First-principles data

PBEsol+DMFT run on C10H8Cl2CuI2N2 in No. 2, +1% [100] uniaxial strain finished: computed bandgap = 1.77 eV